First-principles data

With r²SCAN+rVV10 shifted to the HSE06 gap, we obtain for monoclinic Na2TmSbSe4 (P2/m, No. 10) a refractive index at 589 nm approximately along c* of 2.97, a refractive index n_b at 589 nm of 3.47 and a refractive index n at 7° from [100] (λ = 589 nm) of 3.53. Calculations on trigonal BaSrAg2Sb2 (barium strontium silver antimonide) (P-3m1, No. 164) with r²SCAN+rVV10 shifted to the HSE06 gap yield a n_o(589 nm) of 4.83 and a n_c(589 nm) of 4.17. With r²SCAN shifted to the HSE06 gap, we obtain for orthorhombic SrMgSi (strontium magnesium silicide) (Pnma, No. 62) a refractive index along the a axis at 589 nm of 4.26, a refractive index n_b at 589 nm of 4.29 and a n_c(589 nm) of 4.65. With r²SCAN+rVV10 shifted to the HSE06 gap, we obtain for orthorhombic CsCeCdSe3 (cesium cerium cadmium selenide) (Cmcm, No. 63) a refractive index along the a axis at 589 nm of 2.21, a refractive index n_b at 589 nm of 2.11 and a n_c(589 nm) of 2.21. Calculations on monoclinic AlCrW2O8 (aluminum chromium tungsten oxide) (P2/c, No. 13) with r²SCAN+U shifted to the HSE06 gap yield a refractive index n at 47° from [100] (λ = 589 nm) of 2.38, an index of refraction at 589 nm along a principal axis tilted 38° from b of 2.46 and a n(589 nm) at 16° from c of 2.69. Calculations on Na2SeO3 (P21/c) with r²SCAN shifted to the HSE06 gap yield a n(589 nm) at 37° from c of 1.63, a refractive index n at 35° from [100] (λ = 589 nm) of 1.78 and a refractive index n_b at 589 nm of 1.79. With r²SCAN shifted to the HSE06 gap, we obtain for monoclinic NaBaB5O9 (P21/c, No. 14) a refractive index at 589 nm approximately along c* of 1.57, a refractive index n at 3° from [100] (λ = 589 nm) of 1.61 and a refractive index n_b at 589 nm of 1.61. Calculations on CaMnOS (Cmc21) with r²SCAN shifted to the HSE06 gap yield a refractive index along the a axis at 589 nm of 2.27, a refractive index n_b at 589 nm of 2.16 and a n_c(589 nm) of 2.14. With r²SCAN shifted to the HSE06 gap, we obtain for tetragonal LiZnPdF6 (lithium zinc palladium fluoride) (P42nm, No. 102) a n_o(589 nm) of 1.76 and a n_c(589 nm) of 1.77. Calculations on monoclinic CsRb(ClO3)2 (C2/c, No. 15) with r²SCAN shifted to the HSE06 gap yield a n(589 nm) at 35° from c of 1.46, a refractive index n_b at 589 nm of 1.61 and a refractive index n at 53° from [100] (λ = 589 nm) of 1.61. Calculations on TbVO4 (I41/amd) with r²SCAN shifted to the HSE06 gap yield a n_o(589 nm) of 2.02 and a n_c(589 nm) of 2.20. Calculations on monoclinic Na3PrTb2Te6 (sodium praseodymium terbium telluride) (C2/m, No. 12) with r²SCAN+rVV10 shifted to the HSE06 gap yield an index of refraction at 589 nm for light polarized perpendicular to the ab-plane of 2.78, a refractive index n_b at 589 nm of 3.11 and a refractive index along the a axis at 589 nm of 3.11.